Formula, Space group, System, Theory, Result
antifluorite K2Te, -, on the r2SCAN+rVV10 structure, DD-r2SCANH with spin-orbit coupling, calculated direct band gap 3.95 eV
CaNb2O6, C2/m, negative charge carriers (e⁻), HSE06 + spin-orbit coupling, largest ratio of power factor to scattering time at 300 K 7.7 ×10¹⁰ W/(m K² s); largest ratio of power factor to scattering time at 600 K 27 ×10¹⁰ W/(m K² s); largest ratio of power factor to scattering time at 900 K 40 ×10¹⁰ W/(m K² s)
Ba2MgSi2O7, P-421m, "one magnesium and one silicon atom with their lattice sites swapped, charge: 0", DFT-r2SCAN, swap energy ΔE_swap for two nearby atoms 2.95 eV
Y4Al2O9, P21/c, "Mg on Y's site, site 4e at 0.41 0.63 0.06", DFT-HSE06, (-/+) thermodynamic transition level above the valence band edge 1.04 eV; (-/+) thermodynamic transition level below the conduction band edge 5.09 eV
antiperovskite Ho3AlC, -, -, DFT-r2SCAN, "solar absorptance of an opaque sample 54 %; luminous transmittance T_lum for a 10 nm thin film 25 %; mean ε2 over 800–2500 nm (interband only, no Drude term) 18"
LiNiAsO4, Pnma, -, r2SCAN+U, specific heat cv at 298 K 0.627 J g⁻¹ K⁻¹
ScNiPdAu, I-4m2, -, DFT-r2SCAN, calculated energy band gap 0.00 eV
KGa(CN2)2, I4/mcm, -, DFT-HSE06, calculated direct band gap 4.54 eV
Mg2CrSbO6, P21/m, -, r2SCAN+U shifted to the HSE06 gap, n(0) 1.94; optical dielectric constant 3.78; real refractive index (589 nm) 1.98; zero-frequency electronic birefringence Δn(0) 0.042; birefringence at a wavelength of 589 nm 0.051; V-number 34
La2Pd4Ga3Sb, P-4m2, -, DFT-r2SCAN, partial DOS of La 5d states at EF per eV and La atom 0.89; partial DOS of La 4f states at EF per eV and La atom 0.085; partial DOS of Pd 4d states at EF per eV and Pd atom 0.25; partial DOS of Ga 4s states at EF per eV and Ga atom 0.071; partial DOS of Ga 4p states at EF per eV and Ga atom 0.68; partial DOS of Sb 5s states at EF per eV and Sb atom 0.048
AgCd2AlTe4, I-42m, Fe(i), "the study of a defect (r2SCAN+rVV10, against HSE06's band edges)", "defect formation energy (DFE) with EF at the center of the band gap, under defect-favoring growth conditions 2.18 eV; interstitial E_f at EF = Eg/2 (elemental chemical potential) 2.18 eV"
β-Ga2O3, C2/m, Mg(Ga)-Hf(Ga) pair, DFT-HSE06, total magnetisation (charge state +1) 1 μ_B; total magnetisation (charge state 0) 0 μ_B
CsSmSiS4, P212121, at 600 K, r2SCAN+rVV10, median mean free path of heat-carrying phonons 6.1 nm; v_median of heat-carrying phonons 1.6 km/s; median phonon scattering time for heat-carrying modes 4.0 ps
Mg3HfO5, Cmcm, -, DFT-r2SCAN, ΔEf -3.17 eV atom⁻¹
matlockite-type PbBrF (001)/cubic SnF3 (100) heterojunction, -, -, r2SCAN+rVV10 with HSE06 band edges, valence-band edge of PbBrF above that of SnF3 0.600 eV; conduction-band edge of PbBrF above that of SnF3 -0.110 eV
Sr2ThF8, I4/mmm, -, DFT-r2SCAN, energy above the ground-state hull 63 meV/atom; atomisation energy per atom 5.80 eV atom⁻¹; ρ 4.79 g/cm³; heat of formation with spin-orbit effects included -4.299 eV atom⁻¹
NbAu4, -, "(0001) thin film, about 12 Å thick ({111} on the underlying cubic axes)", WC, DOS near EF (about ±0.2 eV) 0.496 states/eV per atom
ScMgCo, Cmcm, -, DFT-r2SCAN, m(Sc) -0.22 μ_B; m(Co) 1.31 μ_B
ZnGa2GeN4, I-4, -, a fit to the RPA's screening (on r2SCAN's bands), screening parameter 1.43 Å⁻¹
Gd2VO4(PO4), I-4m2, -, DFT-r2SCAN, electron DOS mass mde 1.3 m₀; conduction band effective density of states Nc at 300 K 3.7e+19 cm^-3; separation between the lowest conduction band and the next one of the same spin 0.30 eV; E_CBM(opposite spin) − E_CBM 0.06 eV; hole effective mass mh* 5.8 m₀; mdh* 5.0 m₀
SrCa2Te3, P-3m1, negative charge carriers (e⁻), r2SCAN + spin-orbit coupling, "Seebeck coefficient (1e+18 cm⁻³ doping, 600 K) -576 μV/K; Seebeck coefficient (1e+19 cm⁻³ doping, 600 K) -378 μV/K; Seebeck coefficient (1e+20 cm⁻³ doping, 600 K) -190 μV/K; Seebeck coefficient (1e+21 cm⁻³ doping, 600 K) -58 μV/K"
C2H10GaN, C2/c, -, r2SCAN+rVV10, average QTAIM atomic volume of N 10.6 Å³; average QTAIM atomic volume of H 8.1 Å³; average QTAIM atomic volume of Ga 15.0 Å³; average QTAIM atomic volume of C 9.4 Å³
Ag3SF, R3, negative charge carriers (e⁻), HSE06 + spin-orbit coupling, largest ratio of power factor to scattering time at 300 K 2.3 ×10¹⁰ W/(m K² s); largest ratio of power factor to scattering time at 600 K 6.4 ×10¹⁰ W/(m K² s); largest ratio of power factor to scattering time at 900 K 11 ×10¹⁰ W/(m K² s)
MgRhAs, P-62m, -, DFT-r2SCAN, bulk modulus B 132 GPa